Simulation summary

PBEsol gives Mg₆PtAg (I4/mmm) a density of electronic states g(E) within roughly 0.2 eV on either side of the Fermi level of 0.284 states/eV per atom.
HSE06 predicts that AuIn (P21/m) has a density of electronic states g(E) within roughly 0.2 eV on either side of the Fermi level of 0.248 states/eV per atom.
LDA (VWN) predicts that Ti₃Zn (I4/mmm) has a density of electronic states g(E) within roughly 0.2 eV on either side of the Fermi level of 0.987 states/eV per atom and a Fermi-surface average of v_F of 2.094 10⁵ m/s.
HSEsol predicts that TiVW2 (F-43m) has a density of electronic states g(E) within roughly 0.2 eV on either side of the Fermi level of 0.992 states/eV per atom and a Fermi-surface average of v_F of 5.774 10⁵ m/s.
r²SCAN gives KHg₄Bi₃ (P4/mmm) ((001)-plane biaxial strain: -4.5%, cell clamped out of plane) (remark: doubtful) a density of electronic states g(E) within roughly 0.2 eV on either side of the Fermi level of 0.357 states/eV per atom.
HSEsol predicts that Sr4Zn (I4/m) has a density of electronic states g(E) within roughly 0.2 eV on either side of the Fermi level of 1.030 states/eV per atom.
HSE06 predicts that Ni₂ZrTi (C2/m) has a density of electronic states g(E) within roughly 0.2 eV on either side of the Fermi level of 0.346 states/eV per atom.
LDA gives a thin (101̄0)-oriented layer of HfNbCSn (~8 Å thick, outermost Sn replaced by Al) a density of electronic states g(E) within roughly 0.2 eV on either side of the Fermi level of 0.788 states/eV per atom.
PBEsol gives Cu₇Ag₂ (P3̄1m) a density of electronic states g(E) within roughly 0.2 eV on either side of the Fermi level of 0.252 states/eV per atom.
HSE06 predicts that cubic perovskite BaNbO₃ (at a pressure of 3 GPa) has a density of electronic states g(E) within roughly 0.2 eV on either side of the Fermi level of 0.172 states/eV per atom.
vdW-DF3-opt1 predicts that Hf3LiAl2 (P4/mmm) has a density of electronic states g(E) within roughly 0.2 eV on either side of the Fermi level of 0.757 states/eV per atom, a Hill shear modulus of 35.23 GPa, an E_VRH of 91.31 GPa, a C11 of 143.7 GPa, a C12 of 75.61 GPa and a C13 of 50.38 GPa.
LDA gives Ba₄SnP (P4/mmm) (with the lattice vectors of Sr₄SnP) a density of electronic states g(E) within roughly 0.2 eV on either side of the Fermi level of 0.716 states/eV per atom.
PBEsol gives FeCo₂Sn (P4/mmm) ((001)-plane biaxial strain: +1.6%) a density of electronic states g(E) within roughly 0.2 eV on either side of the Fermi level of 0.825 states/eV per atom, a Fermi-surface average of v_F of 2.569 10⁵ m/s, a spin polarization around the Fermi energy of -51.71 %, a maximum spin magnetic moment on a single atom of 2.834 μB, an E_strain of 1.594 meV per atom and a direction-averaged in-plane stress σ_ip (positive for tension) of 1.793 GPa.
PBEsol predicts that FeNbF₆ (Fm3̄m) has a density of electronic states g(E) within roughly 0.2 eV on either side of the Fermi level of 0.603 states/eV per atom, a spin polarization around the Fermi energy of -100 %, a Hill shear modulus of 28.80 GPa, an E_VRH of 77.72 GPa, a C11 of 183.2 GPa and a C12 of 37.55 GPa.
TM predicts that Ti₃MoGa₂ (Cmmm) has a density of electronic states g(E) within roughly 0.2 eV on either side of the Fermi level of 0.397 states/eV per atom.
LDA (VWN) predicts that Ni5Pb (R32) has a density of electronic states g(E) within roughly 0.2 eV on either side of the Fermi level of 1.454 states/eV per atom and a maximum spin magnetic moment on a single atom of 0.000 μB.